* AgCu2 (space group I4/mcm): LDA energy of formation 0.43 eV per atom
* Zr6MnZn5 (space group Immm): SevenNet-0 (machine-learned potential) energy of formation -0.22 eV per atom
* SnSi4 (space group C2/m): GGA-PBEsol energy of formation 0.08 eV per atom
* chalcopyrite-type BeSiP2: r²SCAN+rVV10 energy of formation -0.45 eV per atom